## FePtNi [#156]
EAM (force field) results
volume of the unit cell (Z = 1): 36.41 Å³

## UBeB<sub>12</sub> [#216]
r2SCAN results
volume of the unit cell (Z = 4): 421.7 Å³
volume per atom: 7.530 Å³

## ZnBeS2 [I-42d]
r²SCAN+rVV10 results
volume of the unit cell (16 atoms): 266.4 Å³

## La<sub>2</sub>Cu<sub>3</sub>AlSn<sub>4</sub> [#115]
r2SCAN results
volume of the unit cell: 221.5 Å³
number of atoms in the cell: 10

## TiHfWC<sub>3</sub> [#44]
vdW-DF-C09 results
volume of the unit cell (12 atoms): 129.8 Å³

## Hf3Ru2Cu [P4/mmm]
PBEsol results
volume of the unit cell: 99.01 Å³
number of formula units Z: 1

## GaBN<sub>2</sub> [#160]
SCAN results
volume of the unit cell (hexagonal axes): 103.2 Å³
number of formula units Z: 3

## La2CuPtO6 [C2/m]
r²SCAN+U results
volume of the unit cell (Z = 2): 252.6 Å³
volume per atom: 12.63 Å³

## Mg<sub>2</sub>Zn<sub>2</sub>S<sub>3</sub>Te [#160]
TM results
remark: doubtful: the cell isn't fully relaxed
volume of the unit cell (hexagonal axes): 553.0 Å³
number of formula units Z: 3

## PbZnSSe [#186]
r2SCAN results
volume of the unit cell (8 atoms): 226.1 Å³

## InS [#139]
MACE-MPA-0 (machine-learned potential) results
volume of the unit cell (Z = 4): 234.5 Å³

## Ta<sub>4</sub>NiPt<sub>3</sub>Si<sub>4</sub> [#215]
r2SCAN results
volume of the unit cell: 204.5 Å³
number of formula units Z: 1